DFT results

At the r²SCAN level, tetragonal BaCu$_{2}$Ga$_{2}$ in I4/mmm shows an energy above the ground-state hull of 76 meV atom⁻¹, a cohesion energy of 3.37 eV/atom, a N(E$_{F}$) of 0.41 per eV per atom, an unenhanced Sommerfeld coefficient γ of 4.85 mJ/(mol K²) and a mass density of 6.21 g/cc.
According to r²SCAN, orthorhombic La$_{4}$NiRu$_{2}$ in Fdd2 has an energy above the ground-state hull of 84 meV atom⁻¹, a cohesion energy of 4.93 eV/atom, a N(E$_{F}$) of 0.67 per eV per atom, an unenhanced Sommerfeld coefficient γ of 11.13 mJ/(mol K²) and a mass density of 7.58 g/cc.
At the r²SCAN level, Nb2PtAu in Cmmm shows an energy above the ground-state hull of 36 meV atom⁻¹, a cohesion energy of 5.90 eV/atom, a N(E$_{F}$) of 0.54 per eV per atom, an unenhanced Sommerfeld coefficient γ of 5.12 mJ/(mol K²), a mass density of 14.36 g/cc and a formation energy with SOC of -0.430 eV/atom.
At the r²SCAN+rVV10 level, monoclinic AsGeS$_{2}$Th$_{4}$ in P2/m shows an energy above the ground-state hull of 3 meV atom⁻¹, a cohesion energy of 6.51 eV/atom, a N(E$_{F}$) of 0.57 per eV per atom, an unenhanced Sommerfeld coefficient γ of 10.80 mJ/(mol K²), a mass density of 9.33 g/cc and a formation energy with SOC of -1.673 eV/atom.
According to r²SCAN+rVV10, La2MgCoBi in P4/mmm has an energy above the ground-state hull of 104 meV atom⁻¹, a cohesion energy of 4.04 eV/atom, a N(E$_{F}$) of 0.44 per eV per atom, an unenhanced Sommerfeld coefficient γ of 5.20 mJ/(mol K²), a mass density of 7.11 g/cc and a formation energy with SOC of -0.469 eV/atom.
According to r²SCAN, orthorhombic PtSiTi in Pnma has an energy above the ground-state hull of 0.0 meV atom⁻¹, a cohesion energy of 6.08 eV/atom, a N(E$_{F}$) of 0.14 per eV per atom, an unenhanced Sommerfeld coefficient γ of 1.02 mJ/(mol K²), a mass density of 10.17 g/cc and a formation energy with SOC of -1.060 eV/atom.
At the r²SCAN level, tetragonal LaORhSb in P4/nmm shows an energy above the ground-state hull of 0.0 meV atom⁻¹, a cohesion energy of 5.74 eV/atom, a N(E$_{F}$) of 0.52 per eV per atom, an unenhanced Sommerfeld coefficient γ of 4.92 mJ/(mol K²), a mass density of 7.81 g/cc and a formation energy with SOC of -2.049 eV/atom.
According to r²SCAN, V4CrRh in Cmmm has an energy above the ground-state hull of 48 meV atom⁻¹, a cohesion energy of 4.81 eV/atom, a N(E$_{F}$) of 0.57 per eV per atom, an unenhanced Sommerfeld coefficient γ of 8.10 mJ/(mol K²) and a mass density of 7.65 g/cc.
At the r²SCAN level, monoclinic Pd$_{3}$Sr$_{3}$Zn in C2/m shows an energy above the ground-state hull of 15 meV atom⁻¹, a cohesion energy of 3.33 eV/atom, a N(E$_{F}$) of 0.35 per eV per atom, an unenhanced Sommerfeld coefficient γ of 5.81 mJ/(mol K²) and a mass density of 6.07 g/cc.
At the r²SCAN+rVV10 level, monoclinic P$_{2}$Sb in C2/m shows an energy above the ground-state hull of 101 meV atom⁻¹, a cohesion energy of 3.20 eV/atom, a N(E$_{F}$) of 0.11 per eV per atom, an unenhanced Sommerfeld coefficient γ of 0.78 mJ/(mol K²), a mass density of 4.25 g/cc and a formation energy with SOC of 0.104 eV/atom.
According to r²SCAN+rVV10, monoclinic Cl$_{6}$FrRe in C2/c has an energy above the ground-state hull of 0.0 meV atom⁻¹, a N(E$_{F}$) of 0.43 per eV per atom, an unenhanced Sommerfeld coefficient γ of 8.16 mJ/(mol K²), a mass density of 4.62 g/cc and a formation energy with SOC of -1.299 eV/atom.
According to r²SCAN, cubic GaNb$_{6}$V in Pm$\bar{3}$ has an energy above the ground-state hull of 12 meV atom⁻¹, a cohesion energy of 5.90 eV/atom, a N(E$_{F}$) of 0.83 per eV per atom, an unenhanced Sommerfeld coefficient γ of 15.60 mJ/(mol K²) and a mass density of 8.17 g/cc.
At the r²SCAN level, orthorhombic AgGa$_{2}$Mg$_{4}$ in Cmmm shows an energy above the ground-state hull of 63 meV atom⁻¹, a cohesion energy of 2.31 eV/atom, a N(E$_{F}$) of 0.30 per eV per atom, an unenhanced Sommerfeld coefficient γ of 5.04 mJ/(mol K²) and a mass density of 4.09 g/cc.
At the r²SCAN level, monoclinic Co$_{2}$Ir in Cm shows an energy above the ground-state hull of 22 meV atom⁻¹, a cohesion energy of 5.50 eV/atom, a N(E$_{F}$) of 0.78 per eV per atom, an unenhanced Sommerfeld coefficient γ of 5.52 mJ/(mol K²), a mass density of 14.09 g/cc and a formation energy with SOC of 0.015 eV/atom.
According to r²SCAN, monoclinic AuLa$_{6}$NPt$_{2}$ in P2$_{1}$/c has an energy above the ground-state hull of 77 meV atom⁻¹, a cohesion energy of 5.29 eV/atom, a N(E$_{F}$) of 0.82 per eV per atom, an unenhanced Sommerfeld coefficient γ of 19.4 mJ/(mol K²), a mass density of 8.51 g/cc and a formation energy with SOC of -0.963 eV/atom.
At the r²SCAN level, orthorhombic AlCaMg$_{14}$ in Amm2 shows an energy above the ground-state hull of 55 meV atom⁻¹, a cohesion energy of 1.84 eV/atom, a N(E$_{F}$) of 0.44 per eV per atom, an unenhanced Sommerfeld coefficient γ of 16.8 mJ/(mol K²) and a mass density of 1.83 g/cc.